crystal  space group  theory  result
ZnMgO2  R3m  r²SCAN+rVV10  cell volume V (hexagonal axes) 140.9 Å³; number of formula units Z 3
Ga2PN  P-4m2  LDA  cell volume V (4 atoms) 60.51 Å³; volume per atom 15.13 Å³
Au3GeS4  I-42m  SOGGA  cell volume V (16 atoms) 335.7 Å³
BiNaS2  P4/mmm  MACE-MPA-0 (machine-learned potential)  cell volume V (4 atoms) 93.73 Å³; volume per atom 23.43 Å³
AlZr2Sn  I4/mmm  r²SCAN-L  cell volume V (Z = 2) 164.9 Å³
Zn2Cu4MgSc  P4/mmm  r2SCAN  cell volume V (8 atoms) 112.3 Å³
MgK2SiS4  P42/mcm  r²SCAN+rVV10  cell volume V (Z = 2) 367.8 Å³
Li5CmO5  C2/m  r2SCAN  cell volume V (22 atoms) 239.4 Å³